First-principles data

Ni7Pd2 (space group P-62m) | DFT-LDA (remark: another spin order may be lower) | magnetic moment per formula unit: 4.96 μB
sulfur monobromide (space group I-4) | r2SCAN+D4 | magnetic moment: 0.00 μB/formula unit
HfLi2Mg9Ni4O16 (space group I4/mmm) | r²SCAN | magnetic moment per formula unit: 0.00 μB
1T-titanium(IV) telluride | r2SCAN+D3 | total spin moment per formula unit: 0.00 μB
AlTiV (space group C2/m) | r²SCAN | magnetic moment: 0.00 μB/formula unit
CZn3Zr3 (space group Fd-3m) | r²SCAN | magnetic moment: 0.00 μB/formula unit
CaO4V2 (space group Fd-3m) | r2SCAN+SOC (remark: another spin order may be lower) | total magnetic moment: 4.00 μB/formula unit
Co2NiRb2S4 (space group Fmmm) | GGA-PBEsol (remark: other calculations of this phase find no net moment) | total spin moment: 2.00 μB per formula unit